C15b ZrNi5 by B3LYP → cell volume (Z = 4) 308.6 Å³, volume per atom 12.86 Å³
FeB-type MnB (Pnma, #62) by SevenNet-0 (machine-learned potential) → unit cell volume (Z = 4) 66.68 Å³